Computed values

compound  space group  system  functional  result
MoPt4  Immm  spin-orbit: if heavy  Eliashberg theory (on r2SCAN's linear response, with PBEsol's spin-orbit correction)  ξ_clean (r²SCAN, incl. spin-orbit coupling correction, if any) 385 nm; product λ⟨ω²⟩ of EPC constant and mean square phonon frequency in r2SCAN, with any SOC correction 120 meV²
Sn2Te3  R-3m  -  Eliashberg theory (on r2SCAN's linear response, with PBEsol's spin-orbit correction)  ξ_clean (r²SCAN, incl. spin-orbit coupling correction, if any) 130 nm; product λ⟨ω²⟩ of EPC constant and mean square phonon frequency in r2SCAN, with any SOC correction 59 meV²; r2SCAN logarithmically averaged phonon energy ħω_log, with the spin-orbit coupling correction if any 6.4 meV